Computed values

TiVMoGa4 (I-4m2) by PET-OMAD-S (machine-learned potential) -> conventional cell volume 209.1 Å³, number of atoms in the cell 14, volume per atom 14.93 Å³
NiTe₅ (P2/m) by r2SCAN -> conventional cell volume 173.6 Å³, number of formula units Z 1
FeNiAs (P-62m) by PBEsol (remark: not the ground state) -> conventional cell volume (Z = 3) 107.2 Å³, volume per atom 11.92 Å³
YSH (P-6m2) by SevenNet-l3i5 (machine-learned potential) -> conventional cell volume 45.88 Å³, number of formula units Z 1
LiScSeS (R3m) by r2SCAN -> conventional cell volume (hexagonal axes) 230.9 Å³, number of atoms in the cell 12
NaYIr₅Ag₅ (Cmm2) by PET-MAD-S 1.6 (machine-learned potential) -> conventional cell volume 448.3 Å³, number of atoms in the cell 24, volume per atom 18.68 Å³
Cu3Au-type PtCu₃ by PBEsol -> conventional cell volume 49.32 Å³, number of formula units Z 1
W2Ti2STe7 (P3m1) by rev-vdW-DF2 -> conventional cell volume 300.9 Å³, number of formula units Z 1
Sr₂Au (Pnnm) by PBEsol -> conventional cell volume 238.6 Å³, number of atoms in the cell 6, volume per atom 39.76 Å³
Ba₂TiSnO₆ (Fm-3m) by r2SCAN -> conventional cell volume (40 atoms) 536.0 Å³
TiGeSb (P4/nmm) by PBEsol -> conventional cell volume 109.8 Å³, number of formula units Z 2
K₂ThI₂Br₄ (C2/m) by r2SCAN+D3(BJ) -> conventional cell volume 776.5 Å³, number of atoms in the cell 18, volume per atom 43.14 Å³